Simulation summary

Ba$_{4}$Nb$_{2}$O$_{9}$ [P6$_{3}$/m], O$_{\mathrm{i}}$ defect, defect formation energy minimized over growth conditions; r2SCAN with HSE06 band edges (remark: further charges may be stable); formation energy in the 0 charge state with the Fermi level at the valence band maximum 1.12 eV; formation energy in the -1 charge state with the Fermi level at the valence band maximum 3.46 eV; formation energy in the -2 charge state with the Fermi level at the valence band maximum 5.53 eV
AgAu$_{2}$Zn$_{2}$ [C2/m]; r2SCAN meta-GGA; plasma energy 8.14 eV; Fermi-surface rms average of v$_{F}$ 13.5 ×10⁵ m/s; ρ$_{0λ}$ product 10.3 ×10⁻¹⁶ Ω m²; ħω_p,min 7.15 eV; highest plasma frequency ω$_{p}$ in any direction 9.13 eV; resistivity–mean free path product along the best axis 8.47 ×10⁻¹⁶ Ω m²
In$_{7}$P$_{2}$As$_{2}$Sb$_{3}$ [I$\bar{4}$m2]; PET-MAD-S 1.6 (machine-learned potential); ΔE$_{f}$ -0.28 eV atom⁻¹
Cs3Ag3As2 [R-3m]; r2SCAN meta-GGA; ΔE$_{f}$ -0.45 eV atom⁻¹
Pd$_{3}$Te$_{2}$ (100) [Cmcm], Pd$_{3}$Te$_{2}$ termination above Pd$_{3}$Te$_{2}$; r2SCAN meta-GGA; average surface stress (f$_{xx}$ + f$_{yy}$)/2 (positive in tension) -0.1 N/m
V$_{13}$Mn$_{2}$ [P$\bar{1}$]; r2SCAN meta-GGA; calculated bandgap energy 0.00 eV
Ga2AlBN4 [P-42m], -0.75% biaxial strain in the (001) plane; DFT (PBEsol); V/N 9.5 Å³/atom
Nb$_{5}$Ru [P4/mmm], +0.8% uniaxial deformation along [100]; r2SCAN meta-GGA; lowest optical phonon frequency at Γ (imaginary shown as negative) 77.53 cm⁻¹
Cu$_{2}$InGaTe$_{4}$ [I$\bar{4}$], temperature: 600, bands: hse06, carriers: holes, doping: 19; AMSET without the carriers' screening of phonons (r2SCAN's bands fitted to HSE06's, without spin-orbit coupling); POP share of the total hole scattering rate at 600 K (pure crystal) 85 %; 1/τ$_{POP}$ (holes, pure crystal, 600 K) 43.6 per ps; AMSET-predicted p-type electrical conductivity at a carrier density of 10¹⁹ cm⁻³ and T = 600 K 89 S/cm; AMSET-predicted Seebeck coefficient α at n$_{h}$ = 10¹⁹ cm⁻³ and T = 600 K 439 uV/K
K$_{2}$Na$_{2}$Sr$_{2}$Hg$_{2}$BiSbAs$_{2}$ [Pm]; HSE06 with spin-orbit coupling; CBM spin splitting (HSE06) 243 meV; HSE06 k-linear spin-splitting coefficient at the CBM 4.89 eV Å; Rashba-like share of the spin pattern at the bottom of the conduction band (HSE06 hybrid functional) 48 %; HSE06 single-axis weight of the spin polarisation at the bottom of the conduction band 100 %; overall single-axis fraction of the CBM spin texture (HSE06) 100 %; valence-band-edge valley splitting calculated with HSE06 0.000 meV
Co$_{5}$Ni$_{6}$Pt [Cmmm]; r2SCAN meta-GGA (remark: metallic, and in good metals electrons carry most of the heat); Pugh's ratio B/G 2.44; P-wave velocity V$_{P}$ 5.72 km/s; S-wave velocity V$_{S}$ 2.95 km/s; v$_{m}$ 3.30 km/s; θ$_{Debye}$ 441 K; lower limit of lattice thermal conductivity 1.3 W/mK
Ca2AgGa6Sn [P-4m2]; r2SCAN meta-GGA; spectral reflectance R(λ) at 450 nm 61 %; spectral reflectance R(λ) at 550 nm 58 %; spectral reflectance R(λ) at 633 nm 57 %; spectral reflectance R(λ) at 650 nm 58 %
Y$_{2}$ZnS$_{4}$ [Pnma], Tm$_{\mathrm{Y}}$ defect, 4a site (0, 0, 0), most favorable growth conditions for the defect; r2SCAN with HSE06 band edges; formation energy for E$_{F}$ in the middle of the band gap 0.01 eV
Pd$_{5}$Sb [Cmmm]; r2SCAN meta-GGA; Im ε$_{inter}$ at ħω = 3 eV 11; Im ε$_{inter}$ at ħω = 5 eV 5.7
Hf4ZrTiN2 [Cmmm], 1 + 1 superlattice; PBEsol+DMFT; maximum long-time d-shell magnetic moment in the paramagnetic phase 0.169 μ_B; maximum instantaneous local moment of a d shell 1.592 μ_B; quasiparticle mass enhancement 1/Z 1.083
Sn$_{2}$Te$_{3}$ [P1], +0.5% (001) biaxial strain; HSE06 hybrid DFT; longest Sn–neighbour distance in the first coordination sphere 3.801 angstrom; out-of-plane strain normal to (001) -0.182 %
LaMg$_{3}$Zn$_{3}$ [P6$_{3}$/m]; r2SCAN meta-GGA (remark: metallic, and in good metals electrons carry most of the heat); Pugh's ratio B/G 5.32; P-wave velocity V$_{P}$ 3.54 km/s; S-wave velocity V$_{S}$ 1.37 km/s; v$_{m}$ 1.56 km/s; θ$_{Debye}$ 167 K; lower limit of lattice thermal conductivity 0.45 W/mK
Ag2GeBr4 [Fdd2]; r2SCAN+rVV10; number of electrons in occupied 4d states per Ag atom 9.9; occupied Ag 4d band centre relative to the VBM -2.44 eV; number of electrons in occupied 4s states per Ge atom 2.0; occupied Ge 4s band centre relative to the VBM -6.43 eV; number of electrons in occupied 4p states per Ge atom 1.7; number of electrons in occupied 4p states per Br atom 5.4
AgBiS$_{2}$ [R$\bar{3}$m], valence-band holes; HSE06 with spin–orbit coupling; Seebeck coefficient at 300 K and a carrier concentration of 1e+18 cm⁻³ 569 uV/K; Seebeck coefficient at 300 K and a carrier concentration of 1e+19 cm⁻³ 373 uV/K; Seebeck coefficient at 300 K and a carrier concentration of 1e+20 cm⁻³ 195 uV/K; Seebeck coefficient at 300 K and a carrier concentration of 1e+21 cm⁻³ 72 uV/K
Au$_{5}$GaBi [P4/mmm]; r2SCAN meta-GGA; Im ε$_{inter}$ at ħω = 3 eV 9.2; Im ε$_{inter}$ at ħω = 5 eV 5.2
zincblende GaSb [F$\bar{4}$3m], V$_{\mathrm{Sb}}$ defect; HSE06 hybrid DFT (remark: v_Sb(-1) can rearrange into a lower defect; v_Sb can rearrange into a lower defect); charge-state transition level (+/-) referenced to the VBM 0.40 eV; charge-state transition level (+/-) under the CBM 0.36 eV
ZrNbO4F [C2/m]; r2SCAN meta-GGA (remark: doubtful); electron band mass 1.19 m_e
AcZnPa$_{2}$N$_{5}$ [I4/mcm]; r2SCAN meta-GGA; number of electrons in occupied 6d states per Pa atom 1.8; occupied Pa 6d band centre relative to the VBM -3.26 eV; number of electrons in occupied 5f states per Pa atom 1.5; occupied Pa 5f band centre relative to the VBM -1.87 eV; number of electrons in occupied 2p states per N atom 3.9; occupied N 2p band centre relative to the VBM -2.36 eV
CsZr$_{6}$CI$_{14}$ [Cmce]; r2SCAN+rVV10; ΔE$_{f}$ -1.21 eV atom⁻¹